At the the study of a defect (r²SCAN, against HSE06's band edges) level, Pb on Ga's site in zinc-blende GaAs (space group F-43m) shows an E_form (mid-gap Fermi level, growth conditions favoring the defect) of 0.97 eV.
According to r²SCAN+rVV10, K₃At₂Cl (space group P-3m1, #164) has an average electron effective mass of 0.32 m0.
At the r2SCAN level, Y5HfZn6 (space group Immm) shows a ħω_p of 2.63 eV, a √⟨v_F²⟩ of 2.95 ×10⁵ m/s, a ρ·λ of 23.4 ×10⁻¹⁶ Ω m², a lowest Drude plasma frequency of 2.38 eV, a largest principal plasma frequency of 2.76 eV and a resistivity × MFP along the best axis of 21.5 ×10⁻¹⁶ Ω m².
At the WC level, Mn₂FePtPd₂ (space group P4mm, #99) (remark: not the ground state) shows a density of electronic states g(E) within roughly 0.2 eV on either side of the Fermi level of 0.621 states/eV per atom, a spin polarisation in the vicinity of the Fermi level of -42.88 % and a largest single-site spin moment (m_max) of 3.644 μB.